DFT results

DFT (LDA) predicts that CsVSe2 in C2/c, #15 has a net moment of 0.71 μB/formula unit. DFT-r2SCAN gives Mg3Ga3N5 in P-1 a net moment of 0.00 μB/formula unit. optB86b-vdW gives PtNi2 in Immm a net moment of 1.65 μB/formula unit. DFT-r2SCAN predicts that HgCr2Se4 in Fd-3m has a net moment of 6.00 μB/formula unit. DFT-r2SCAN predicts that FeSi2 in Cmcm, #63 has a net moment of 0.00 μB/formula unit. r2SCAN+rVV10 gives Mg2NiO3 in P-3m1 a net moment of 2.00 μB/formula unit. DFT-r2SCAN gives Zn2SnSiP4 in I-4 a net moment of 0.00 μB/formula unit. r2SCAN+rVV10 predicts that Mg7Cd16Zn8VSe32 in P1, #1 (remark: the magnetic order is undecided) has a net moment of 3.00 μB/formula unit.